| Compound | Symmetry | System | Method | Third-order force as a percentage of the second-order force for classical thermal displacements | Percent 4-phonon contribution to τ⁻¹ of heat-carrying phonons | Tunnelling contribution as a percentage of thermal conductivity |
|---|---|---|---|---|---|---|
| rhombohedral Ga2AlCrO6 | R3 | evaluated at temperature T = 600 K | r²SCAN+U | 18 | 7 | 10 |
| wurtzite-derived Zn3MoN4 | - | evaluated at temperature T = 600 K | DFT-r2SCAN | 22 | 14 | 3 |
| B27 iron monoboride | - | evaluated at temperature T = 300 K | DFT-r2SCAN | 15 | 8 | 0.00 |
| beta-trimagnesium diarsenide | P-3m1 | evaluated at temperature T = 300 K | DFT-r2SCAN | 20 | 15 | 11 |
| delafossite LuAgO2 | - | evaluated at temperature T = 600 K | DFT-r2SCAN | 28 | 33 | 4 |
| orthorhombic SrDy2O4 | Pnma | evaluated at temperature T = 600 K | DFT-r2SCAN | 22 | 16 | 24 |
| monoclinic Sr2ScF7 | P21/c | evaluated at temperature T = 300 K | DFT-r2SCAN | 18 | 9 | 34 |
| Nb2Pd3Se8 | Pbam | at 300 K | DFT-r2SCAN | 17 | 7 | 1 |